Calculated properties

We ran DFT-r2SCAN on CdCsN3O6 (space group R3, no. 146) and found that its largest linear electro-optic coefficient is 2.90 pm/V, its maximum n³r is 14.0 pm/V and its largest electro-optic n³r normalised to the permittivity along the field is 2.50 pm/V.
When O8TeTi3 (space group P1, no. 1) is calculated with DFT-r2SCAN, the largest linear electro-optic coefficient is 6.06 pm/V, the maximum n³r is 35.4 pm/V and the largest electro-optic n³r normalised to the permittivity along the field is 4.31 pm/V.
We ran DFT-r2SCAN on FeP4Si4 (space group P1, no. 1) and found that its largest linear electro-optic coefficient is 1.14 pm/V, its maximum n³r is 61.5 pm/V and its largest electro-optic n³r normalised to the permittivity along the field is 3.68 pm/V.
We ran DFT-r2SCAN on AsPSnZn (space group I2_12_12_1, no. 24) and found that its largest linear electro-optic coefficient is 3.50 pm/V, its maximum n³r is 144 pm/V and its largest electro-optic n³r normalised to the permittivity along the field is 10.2 pm/V.
When HfO7Si2Sr (space group C2, no. 5) is calculated with DFT-r2SCAN, the largest linear electro-optic coefficient is 2.67 pm/V, the maximum n³r is 14.5 pm/V and the largest electro-optic n³r normalised to the permittivity along the field is 1.13 pm/V.
We ran DFT-r2SCAN on SnNb2O6 (space group R3m) and found that its largest linear electro-optic coefficient is 33.9 pm/V, its maximum n³r is 434 pm/V and its largest electro-optic n³r normalised to the permittivity along the field is 12.0 pm/V.
When SiNF (space group Pmn21) is calculated with r2SCAN and r2SCAN+rVV10, the largest linear electro-optic coefficient is 0.95 pm/V, the maximum n³r is 5.13 pm/V and the largest electro-optic n³r normalised to the permittivity along the field is 0.83 pm/V.